Computed values

| formula | symmetry | case | method | result |
|---|---|---|---|---|
| AuAgCa4N2 | C2/m | 2 + 2 superlattice | GGA-PBEsol | formation energy -0.76 eV/atom |
| GaCsF4 | P4/mmm | - | HSE06+BSE | binding energy of the lowest direct exciton 1.543 eV; energy of the lowest bright exciton 6.592 eV; refractive index at 589 nm with excitons 1.564 |
| MoSi2-type PdTi2 | - | - | r²SCAN | phonon-limited resistivity at 300 K 15.0 μΩ cm |
| SnSe2(0001) on a ThO2(111) substrate | - | - | r2SCAN+rVV10 with HSE06 band edges | valence offset (film less substrate) 0.205 eV; conduction offset (film less substrate) -4.56 eV |